Simulation summary

| formula | space group | system | theory | result |
|---|---|---|---|---|
| YInSeS | P-6m2 | - | r2SCAN+rVV10 | formation energy -1.56 eV atom⁻¹ |
| alpha-germanium nitride | - | +2.4% uniaxial strain along [11-20] | LDA | computed E$_{g}$^dir 2.141 eV |
| ThNiCuSi$_{2}$ | I$\bar{4}$m2, #119 | (116) surface, no spin | PBEsol | surface energy per unit area 1.87 J/m^2 |
| Rb$_{2}$NaLaCl$_{6}$ | P2$_{1}$/c, #14 | - | r2SCAN+rVV10 | hole effective mass at 5° from the normal to the ab plane 16 m₀; effective mass of holes in the b direction 16 m₀; hole band mass in a direction inclined at 5° to [100] 18 m₀ |
| CaMnFeF$_{6}$ | P4$_{2}$nm, #102 | at 300 K | r2SCAN+U | 50% thermal conductivity accumulation frequency at 100 nm grain size 77 cm-1; 90% thermal conductivity accumulation frequency at 100 nm grain size 213 cm-1 |
| Ta$_{8}$Ru | I4/mmm, #139 | (110) surface, 13.8 Å film | r2SCAN+SOC | vacuum work function 4.88 eV |
| benitoite (BaTiSi$_{3}$O$_{9}$) | - | - | HSE06 | shear modulus (isotropic average) 62.4 GPa; E$_{iso}$ 159 GPa; isotropic Poisson's ratio 0.277; c$_{11}$ 195 GPa; c$_{12}$ 66.9 GPa; c$_{13}$ 82.2 GPa |
| Rb$_{4}$KH$_{5}$ | R$\bar{3}$m, #166 | - | PBEsol | formation energy -0.19 eV atom⁻¹ |